Simulation summary

[PET-OMat-S+D3(BJ) (machine-learned potential)] ordered Sc0.6Ga0.2Al0.2N (space group I4mm, No. 107): unit-cell volume = 209.1 Å³, number of atoms in the cell = 20, volume per atom = 10.45 Å³
[PBEsol] Ba2YPdO6 (space group Fm-3m): volume of the unit cell = 568.7 Å³, number of formula units Z = 4, volume per atom = 14.22 Å³
[LDA] Mg4Sc5Ni (space group P4/mmm, No. 123): unit cell volume (10 atoms) = 204.0 Å³, volume per atom = 20.40 Å³
[r2SCAN+U+rVV10] Al4Cr5Se12 (space group P2/m, No. 10): cell volume V = 471.4 Å³, number of atoms in the cell = 21
[PBE] Co2RuSi6 (space group P-3m1, No. 164): unit cell volume (Z = 1) = 122.1 Å³
[PBEsol] Y2CuAu (space group Fm-3m, No. 225): volume of the conventional unit cell (Z = 4) = 341.6 Å³
[r²SCAN] 9R-ZnS (space group R3m): unit cell volume (hexagonal axes) = 352.4 Å³, number of formula units Z = 9
[r²SCAN] Al5Ga3Ge4O20 (space group P1, No. 1): conventional cell volume = 374.0 Å³, number of formula units Z = 1
[r2SCAN+U] Co2GeF8 (space group P-1, No. 2): volume of the conventional unit cell = 126.7 Å³, number of atoms in the cell = 11, volume per atom = 11.52 Å³
[MS2] MnPtGa2 (space group P4/mmm, No. 123) (remark: not the ground state): cell volume = 55.44 Å³, number of formula units Z = 1
[r²SCAN] YGe2 (space group Cmmm): unit-cell volume (Z = 8) = 512.4 Å³, volume per atom = 21.35 Å³
[r²SCAN] NaCl-type cadmium(II) selenide: unit cell volume = 183.8 Å³, number of formula units Z = 4